cubic Cr<sub>3</sub>Ir [Pm-3m] was studied in PBEsol+DMFT, where its electronic specific heat coefficient C<sub>el</sub>/T equals 17.116 mJ/(mol K²). tetragonal Lu<sub>4</sub>FeMg<sub>3</sub> [P4/mmm] was studied in PBEsol+DMFT, where its electronic specific heat coefficient C<sub>el</sub>/T equals 13.456 mJ/(mol K²). monoclinic Nb<sub>2</sub>Pd<sub>6</sub>Pt [C2/m] was studied in r²SCAN, where its E<sub>hull</sub> equals 56 meV atom⁻¹, its E<sub>coh</sub> per atom equals 5.20 eV/atom, its total density of states (TDOS) at E<sub>F</sub> equals 0.54 per eV per atom, its bare Sommerfeld coefficient equals 11.52 mJ/(mol K²), its crystal density equals 12.21 g/cm3 and its formation energy with SOC equals -0.407 eV/atom. monoclinic Ca<sub>2</sub>Mg<sub>3</sub>Ni<sub>2</sub> [C2/m] was studied in r²SCAN, where its E<sub>hull</sub> equals 55 meV atom⁻¹, its E<sub>coh</sub> per atom equals 2.74 eV/atom, its total density of states (TDOS) at E<sub>F</sub> equals 0.57 per eV per atom, its bare Sommerfeld coefficient equals 9.38 mJ/(mol K²) and its crystal density equals 2.99 g/cm3. Within PBEsol+DMFT, NbGe7C8 [P3m1] (on the lattice of NbSi7C8) is found to have an electronic specific heat coefficient C<sub>el</sub>/T of 6.22 mJ/(mol K²). Within r2SCAN+rVV10, monoclinic Na<sub>2</sub>Ag<sub>2</sub>HfTe<sub>4</sub> [C2/m] is found to have an E<sub>hull</sub> of 42 meV atom⁻¹, an E<sub>coh</sub> per atom of 3.53 eV/atom, a total density of states (TDOS) at E<sub>F</sub> of 0.03 per eV per atom, a bare Sommerfeld coefficient of 0.72 mJ/(mol K²), a crystal density of 6.49 g/cm3 and a formation energy with SOC of -0.710 eV/atom. AgIn3Sb2Te2 [P-4m2] was studied in r2SCAN+rVV10, where its isochoric molar heat capacity at 50 K equals 99.2 J/(mol K), its isochoric molar heat capacity at 100 K equals 157.6 J/(mol K), its isochoric molar heat capacity at 200 K equals 187.2 J/(mol K), its isochoric molar heat capacity at 298 K equals 193.6 J/(mol K), its isochoric molar heat capacity at 600 K equals 198.4 J/(mol K) and its isochoric molar heat capacity at 1000 K equals 199.2 J/(mol K). rhombohedral Ga<sub>2</sub>AlCrO<sub>6</sub> [R3] was studied in r2SCAN+U, where its phonon entropy at 50 K equals 3 J/(mol K), its phonon entropy at 100 K equals 21 J/(mol K), its phonon entropy at 200 K equals 80 J/(mol K), its phonon entropy at 298 K equals 141 J/(mol K), its phonon entropy at 600 K equals 284 J/(mol K) and its phonon entropy at 1000 K equals 404 J/(mol K). tetragonal CaRhSn<sub>5</sub> [P4/mmm] was studied in r²SCAN, where its E<sub>hull</sub> equals 79 meV atom⁻¹, its E<sub>coh</sub> per atom equals 3.74 eV/atom, its total density of states (TDOS) at E<sub>F</sub> equals 0.31 per eV per atom, its bare Sommerfeld coefficient equals 5.18 mJ/(mol K²), its crystal density equals 7.19 g/cm3 and its formation energy with SOC equals -0.329 eV/atom. tetragonal LaCoRuSi<sub>2</sub> [I-4m2] was studied in r²SCAN, where its E<sub>hull</sub> equals 13 meV atom⁻¹, its E<sub>coh</sub> per atom equals 5.64 eV/atom, its total density of states (TDOS) at E<sub>F</sub> equals 0.56 per eV per atom, its bare Sommerfeld coefficient equals 6.60 mJ/(mol K²) and its crystal density equals 6.94 g/cm3. Within r2SCAN+rVV10, amorphous SiC<sub>0.266</sub> (density 2.414 g/cm³) (remark: a learned potential made the glass) is found to have a vibrational entropy (300 K) of 2.00 k_B per atom and a ZPVE of 73.8 meV atom⁻¹. orthorhombic TaRu<sub>6</sub>In<sub>5</sub> [Cmmm] was studied in r²SCAN, where its E<sub>hull</sub> equals 105 meV atom⁻¹, its E<sub>coh</sub> per atom equals 4.96 eV/atom, its total density of states (TDOS) at E<sub>F</sub> equals 0.60 per eV per atom, its bare Sommerfeld coefficient equals 16.9 mJ/(mol K²), its crystal density equals 11.61 g/cm3 and its formation energy with SOC equals -0.150 eV/atom. rhombohedral Y<sub>2</sub>Ru<sub>3</sub>Cu [R-3m] was studied in r²SCAN, where its E<sub>hull</sub> equals 13 meV atom⁻¹, its E<sub>coh</sub> per atom equals 5.46 eV/atom, its total density of states (TDOS) at E<sub>F</sub> equals 0.83 per eV per atom, its bare Sommerfeld coefficient equals 11.76 mJ/(mol K²) and its crystal density equals 8.70 g/cm3. rhombohedral La<sub>8</sub>Rh<sub>3</sub>IrAu<sub>4</sub> [R-3m] was studied in r²SCAN, where its E<sub>hull</sub> equals 39 meV atom⁻¹, its E<sub>coh</sub> per atom equals 5.11 eV/atom, its total density of states (TDOS) at E<sub>F</sub> equals 0.47 per eV per atom, its bare Sommerfeld coefficient equals 17.8 mJ/(mol K²), its crystal density equals 8.97 g/cm3 and its formation energy with SOC equals -0.815 eV/atom. A (100)-oriented surface of monoclinic Fe<sub>4</sub>ZnGa [C2/m] (7.0 Å thick) was studied in PBEsol+DMFT, where its electronic specific heat coefficient C<sub>el</sub>/T equals 57.420 mJ/(mol K²). Within PET-OMAD-S (machine-learned potential), tetragonal SrFe<sub>2</sub>PAs [I4mm] is found to have a lowest zone-centre optic mode frequency (negative when imaginary) of 123.5 cm⁻¹, an average linear thermal expansion coefficient at 300 K of 12.48 ppm/°C, a Grüneisen γ(300 K) of 1.178, an isobaric heat capacity C<sub>p</sub> at T = 300 K of 113.05 J/(mol K) and an entropy at 298.15 K of 141.55 J/(mol K). monoclinic TaVO<sub>4</sub> [P2/c] was studied in r2SCAN+U, where its isochoric molar heat capacity at 50 K equals 12.0 J/(mol K), its isochoric molar heat capacity at 100 K equals 38.4 J/(mol K), its isochoric molar heat capacity at 200 K equals 85.2 J/(mol K), its isochoric molar heat capacity at 298 K equals 111.0 J/(mol K), its isochoric molar heat capacity at 600 K equals 137.4 J/(mol K) and its isochoric molar heat capacity at 1000 K equals 145.2 J/(mol K). Mg3Si9B36C [R3m] was studied in r²SCAN, where its phonon entropy at 50 K equals 20 J/(mol K), its phonon entropy at 100 K equals 78 J/(mol K), its phonon entropy at 200 K equals 250 J/(mol K), its phonon entropy at 298 K equals 461 J/(mol K), its phonon entropy at 600 K equals 1049 J/(mol K) and its phonon entropy at 1000 K equals 1597 J/(mol K). Within r2SCAN+U, rhombohedral In<sub>3</sub>CrF<sub>6</sub> [R-3] is found to have a phonon entropy at 50 K of 67 J/(mol K), a phonon entropy at 100 K of 146 J/(mol K), a phonon entropy at 200 K of 266 J/(mol K), a phonon entropy at 298 K of 351 J/(mol K), a phonon entropy at 600 K of 515 J/(mol K) and a phonon entropy at 1000 K of 640 J/(mol K). CdI2-type silicon disulfide (SiS2) was studied in r2SCAN+rVV10, where its isochoric molar heat capacity at 50 K equals 5.7 J/(mol K), its isochoric molar heat capacity at 100 K equals 23.1 J/(mol K), its isochoric molar heat capacity at 200 K equals 50.4 J/(mol K), its isochoric molar heat capacity at 298 K equals 61.8 J/(mol K), its isochoric molar heat capacity at 600 K equals 71.1 J/(mol K) and its isochoric molar heat capacity at 1000 K equals 73.5 J/(mol K). In experiments on SiS2 (Ibam), the heat capacity is 77.5 J/(mol K) (298 K). tetragonal Sc<sub>12</sub>TiAl<sub>3</sub> [P4/mmm] was studied in r²SCAN, where its E<sub>hull</sub> equals 62 meV atom⁻¹, its E<sub>coh</sub> per atom equals 4.15 eV/atom, its total density of states (TDOS) at E<sub>F</sub> equals 0.87 per eV per atom, its bare Sommerfeld coefficient equals 33.0 mJ/(mol K²) and its crystal density equals 3.13 g/cm3. Within PBEsol+DMFT, a (100) slab of ordered Mn<sub>2</sub>Ga<sub>0.5</sub>Al<sub>0.5</sub> (thickness ≈ 8 Å, indexed as {110} in the underlying tetragonal cell, Si substituted for the outermost Al) is found to have an electronic specific heat coefficient C<sub>el</sub>/T of 10.836 mJ/(mol K²). Within r²SCAN, orthorhombic Hf<sub>4</sub>PtGa<sub>3</sub> [Pmm2] is found to have an E<sub>hull</sub> of 45 meV atom⁻¹, an E<sub>coh</sub> per atom of 5.67 eV/atom, a total density of states (TDOS) at E<sub>F</sub> of 0.50 per eV per atom, a bare Sommerfeld coefficient of 9.44 mJ/(mol K²), a crystal density of 12.43 g/cm3 and a formation energy with SOC of -0.717 eV/atom. tetragonal RbNb<sub>4</sub>O<sub>6</sub> [P4/mmm] was studied in r²SCAN, where its E<sub>hull</sub> equals 0.0 meV atom⁻¹, its E<sub>coh</sub> per atom equals 6.42 eV/atom, its total density of states (TDOS) at E<sub>F</sub> equals 0.27 per eV per atom, its bare Sommerfeld coefficient equals 6.9 mJ/(mol K²) and its crystal density equals 6.38 g/cm3. tetragonal MnNi<sub>7</sub>Sb<sub>2</sub>As<sub>2</sub> [I4/mmm] was studied in r²SCAN, where its E<sub>hull</sub> equals 95 meV atom⁻¹, its E<sub>coh</sub> per atom equals 4.06 eV/atom, its total density of states (TDOS) at E<sub>F</sub> equals 0.48 per eV per atom, its bare Sommerfeld coefficient equals 13.6 mJ/(mol K²), its crystal density equals 7.85 g/cm3 and its formation energy with SOC equals -0.175 eV/atom. Within r²SCAN, cubic YZr<sub>7</sub> [Fm-3m] is found to have an E<sub>hull</sub> of 125 meV atom⁻¹, an E<sub>coh</sub> per atom of 5.37 eV/atom, a total density of states (TDOS) at E<sub>F</sub> of 1.49 per eV per atom, a bare Sommerfeld coefficient of 28.16 mJ/(mol K²) and a crystal density of 6.25 g/cm3. Within r²SCAN, triclinic AgScCr<sub>2</sub>O<sub>8</sub>·2H<sub>2</sub>O [P-1] is found to have an isochoric molar heat capacity at 50 K of 70 J/(mol K), an isochoric molar heat capacity at 100 K of 142 J/(mol K), an isochoric molar heat capacity at 200 K of 238 J/(mol K), an isochoric molar heat capacity at 298 K of 292 J/(mol K), an isochoric molar heat capacity at 600 K of 367 J/(mol K) and an isochoric molar heat capacity at 1000 K of 401 J/(mol K). tetragonal Ru<sub>3</sub>Rh<sub>2</sub>NiAl<sub>2</sub> [P4/mmm] was studied in PBEsol+DMFT, where its electronic specific heat coefficient C<sub>el</sub>/T equals 18.320 mJ/(mol K²). NaNiO2 [P21/c] was studied in PBEsol+DMFT, where its electronic specific heat coefficient C<sub>el</sub>/T equals 39.540 mJ/(mol K²). Within r2SCAN+rVV10, rhombohedral TlCr<sub>2</sub>Te<sub>4</sub> [R-3m] is found to have an E<sub>hull</sub> of 12 meV atom⁻¹, an E<sub>coh</sub> per atom of 3.24 eV/atom, a total density of states (TDOS) at E<sub>F</sub> of 0.30 per eV per atom, a bare Sommerfeld coefficient of 4.97 mJ/(mol K²), a crystal density of 7.16 g/cm3 and a formation energy with SOC of -0.386 eV/atom. Within r²SCAN, rhombohedral Cu<sub>3</sub>Zn<sub>2</sub>Al<sub>2</sub> [R-3m] is found to have an E<sub>hull</sub> of 34 meV atom⁻¹, an E<sub>coh</sub> per atom of 3.27 eV/atom, a total density of states (TDOS) at E<sub>F</sub> of 0.26 per eV per atom, a bare Sommerfeld coefficient of 4.34 mJ/(mol K²) and a crystal density of 6.44 g/cm3. YRhF6 [R-3] was studied in r²SCAN, where its phonon entropy at 50 K equals 19.2 J/(mol K), its phonon entropy at 100 K equals 60.0 J/(mol K), its phonon entropy at 200 K equals 138.4 J/(mol K), its phonon entropy at 298 K equals 200.0 J/(mol K), its phonon entropy at 600 K equals 325.6 J/(mol K) and its phonon entropy at 1000 K equals 424.0 J/(mol K).